## TiIrRhCu (Pmmm, orthorhombic)
r2SCAN+D3(BJ) results
mean atomic volume: 13.4 A^3/atom

## Ta₃VW (C2/m, monoclinic)
r2SCAN meta-GGA results
mean atomic volume: 16.9 A^3/atom

## Ba₂AuO₂I (R3̄m, rhombohedral)
DFT-LDA results
mean atomic volume: 27.0 A^3/atom

## Sc₆PS₄ (Cmcm, orthorhombic)
r2SCAN meta-GGA results
mean atomic volume: 18.2 A^3/atom

## Fe₇Ni₂ (P3̄1m, trigonal)
MEAM (force field) results
mean atomic volume: 11.7 A^3/atom

## NbVMo₂ (P4/mmm, tetragonal)
HSE06 hybrid DFT results
mean atomic volume: 15.3 A^3/atom

## Mg₂PbSnSe₄ (Pmm2, orthorhombic)
MACE-MPA-0 (machine-learned potential) results
mean atomic volume: 25.2 A^3/atom

## Ti₅ON₄ (I4/m, tetragonal)
r2SCAN meta-GGA results
mean atomic volume: 9.6 A^3/atom

## V₄RuRh₄ (I4/mmm, tetragonal)
r2SCAN meta-GGA results
mean atomic volume: 13.6 A^3/atom

## NaLuTe₂ (P6₃/mmc, hexagonal)
BEEF-vdW results
mean atomic volume: 32.1 A^3/atom

## CuGa₀.₅Fe₀.₅S₂ (I4̄2d, tetragonal), random mixed crystal
r2SCAN meta-GGA results
mean atomic volume: 18.4 A^3/atom

## GeSiTe₃ (C2/c, monoclinic)
r2SCAN+rVV10 results
mean atomic volume: 35.2 A^3/atom